First-principles data

At the r2SCAN+rVV10 level, amorphous 24.2In2O3–44.7ZnO–31.1SnO2 (mol%) (remark: a learned potential made the glass) shows a mean Z*_In of 3.26 e, a mean Z*_O of -2.11 e, a mean Z*_Sn of 3.98 e and a mean Z*_Zn of 2.17 e.

According to r2SCAN+rVV10, amorphous Zr48Ti21Ga16Al15 oxide (remark: a learned potential made the glass) has a mean Z*_Al of 3.08 e, a mean Z*_Ga of 3.28 e, a mean Z*_O of -2.40 e, a mean Z*_Ti of 4.69 e and a mean Z*_Zr of 5.18 e.